First-principles data

Task: estimate the HSE06 result for HfSnS4 (space group Pnc2).
Answer: energy of mixing from SnS2 and HfS2 in the Pbcn structure 10.51 meV/atom